Simulation summary

- YCu$_9$In$_2$ (R$\bar{3}$m): DFT (r2SCAN) formation energy -0.15 eV/atom
- AgInZrBr$_6$ (P$\bar{3}$1c): r2SCAN+rVV10 field gradient Vzz (Ag) 0.63 ×10²¹ V/m², field gradient's asymmetry (Ag) 0.00, field gradient Vzz (In) 0.32 ×10²¹ V/m², field gradient's asymmetry (In) 0.00, quadrupole coupling size (In) 5.89 MHz, highest NQR line (In) 0.982 MHz
- ScZrRuAu (P4mm): hybrid DFT (HSE06) (remark: doubtful: it includes the strain energy of another functional's geometry) formation energy -0.76 eV/atom
- Au$_4$AgIn (C2/m): PET-OMat-S (machine-learned potential) lowest optical phonon at the zone centre (negative if imaginary) 47.94 cm⁻¹
- wurtz-stannite Li$_2$CdSiS$_4$, $\mathrm{Li_{Si}}$: hybrid DFT (HSE06) (remark: further charges may be stable) transition level above valence band (+3/+1) 0.68 eV, transition level below conduction band (+3/+1) 3.18 eV, transition level above valence band (+1/-1) 1.75 eV, transition level below conduction band (+1/-1) 2.12 eV, transition level above valence band (-1/-3) 2.76 eV, transition level below conduction band (-1/-3) 1.10 eV
- film of hexagonal BN(0001) on CsO(011): r2SCAN+rVV10 with HSE06 band edges valence offset (film less substrate) -3.85 eV, conduction offset (film less substrate) -1.56 eV
- SnGe$_2$Te$_4$ (C2/m): hybrid DFT (HSE06) computed band gap with spin-orbit coupling 0.00 eV
- amorphous Si$_{18.5}$La$_{15.2}$Mg$_{3.3}$O$_{63}$: a learned potential density 4.268 g/cm³, number density 69.242 atoms/nm³, mean coordination of the cations 5.432